Simulation summary

tetragonal K₄AcPu₃O₁₂ (I4/mmm) / HSE / calculated energy gap: 2.13 eV
orthorhombic Sc₃Cu₁₁ (Immm) / r²SCAN / volume per atom: 14.1 Å^3/atom